First-principles data

At the PET-OMAD-S (machine-learned potential) level, BiK2S4Y in P2/m, No. 10 shows a cell volume of 206.3 Å³ and a number of formula units Z of 1.
According to LDA, AlInSe4Zn in I-4, No. 82 has a cell volume of 338.9 Å³ and a number of formula units Z of 2.
At the r²SCAN level, Al15Ge16O45(BO3) in P3 shows a cell volume of 933.6 Å³ and a number of atoms in the cell of 80.
At the PBEsol level, BrCs3F2 in P-3m1, No. 164 shows a cell volume (6 atoms) of 190.6 Å³.
At the r2SCAN+rVV10 level, PtSe2Te2Zr in Cm, No. 8 shows a cell volume of 314.9 Å³ and a number of formula units Z of 2.
According to r²SCAN, Ag2HfN2Zr2 in R-3m, No. 166 has a cell volume (hexagonal axes, 21 atoms) of 324.9 Å³ and a volume per atom of 15.47 Å³.
At the PBEsol level, PbHgSSe in P3m1 shows a cell volume (4 atoms) of 110.6 Å³.
According to r2SCAN+U, CrF6In2Rb in Pnnm, No. 58 has a cell volume of 375.0 Å³ and a number of atoms in the cell of 20.
At the r²SCAN level, Ag2MnS4Sb in I-42m, No. 121 shows a cell volume (16 atoms) of 384.0 Å³.
According to PET-MAD-S 1.6 (machine-learned potential), bridgmanite (MgSiO3) in Pnma has a cell volume (20 atoms) of 162.5 Å³ and a volume per atom of 8.125 Å³.
At the r²SCAN level, Mo3Rh in Pm-3n, No. 223 shows a cell volume (8 atoms) of 122.1 Å³.
According to r²SCAN, CaNi5Si3 in P4/mmm has a cell volume (Z = 1) of 117.0 Å³ and a volume per atom of 13.00 Å³.
According to PBEsol, AlBiO4 in Cmmm, No. 65 has a cell volume of 135.2 Å³, a number of formula units Z of 2 and a volume per atom of 11.27 Å³.
At the HSE06+D3 level, α-O2Pb shows a cell volume of 158.2 Å³, a number of formula units Z of 4 and a volume per atom of 13.18 Å³.
At the r²SCAN level, LiS2Y in R-3m, No. 166 shows a cell volume (hexagonal axes, Z = 3) of 245.2 Å³.
According to MACE-MPA-0 (machine-learned potential), ordered In0.75Ga0.25P0.25As0.5Sb0.25 in Pm, No. 6 has a cell volume (8 atoms) of 230.9 Å³.